First-principles data

compound  space group  functional  heat capacity at constant volume (50 K) [J/(mol K)]  heat capacity at constant volume (100 K) [J/(mol K)]  heat capacity at constant volume (200 K) [J/(mol K)]  heat capacity at constant volume (298 K) [J/(mol K)]  heat capacity at constant volume (600 K) [J/(mol K)]  heat capacity at constant volume (1000 K) [J/(mol K)]  experiment
ThSiO₄  I4₁/amd, tetragonal  DFT (r2SCAN)  15.0  43.2  82.2  105.0  133.8  143.4  -
ScCa₂SbO₆  P2₁/c, monoclinic  DFT (r2SCAN)  20  74  154  193  232  243  -
NdSe2  P21/c  r2SCAN+rVV10  29.7  56.1  69.3  72.3  74.1  74.7  -
LiSm2OsO6  P21/c  DFT (r2SCAN)  34  82  157  196  233  243  -
Ta₃FeS₆  P6₃22, hexagonal  DFT (r2SCAN)  42  108  189  218  241  246  -
AlScAg₂Te₄  I-4, tetragonal  r2SCAN+rVV10  96.0  146.4  180.8  190.4  196.8  198.4  -
CrH2  I4/mmm  DFT (r2SCAN)  4.2  14.1  23.4  32.1  54.9  66.3  -
GdBa₂Cl₇  P2₁/c, monoclinic  r2SCAN+rVV10  96  178  227  239  247  248  -
ThTl₄Te₄  C2/m, monoclinic  r2SCAN+rVV10  161.1  203.4  218.7  222.3  224.1  224.1  -
CsAsF₄  P2₁, monoclinic  DFT (r2SCAN)  57.6  85.2  116.4  130.8  144.0  147.6  -
CaAl2O4  P21/c  DFT (r2SCAN)  14.0  44.8  90.3  119.7  155.4  167.3  heat capacity 120.8 J/(mol K) (298.15 K)
HfCrCuS₄  Cm, monoclinic  DFT (r2SCAN)  38.5  88.2  140.0  157.5  170.1  172.9  -
NiLa₂Ba₂Te₂O₁₂  R-3, rhombohedral  r2SCAN+U  78  179  308  376  443  462  -
Cr₅MgSe₈  F-43m, cubic  DFT (r2SCAN)  92  211  302  326  343  347  -
Sc₅Ge₃  P6₃/mcm, hexagonal  DFT (r2SCAN)  41.6  116.8  171.2  186.4  196.0  198.4  -
TiP-type ZrAs  -  DFT (r2SCAN)  11.8  30.2  43.4  46.8  49.0  49.6  -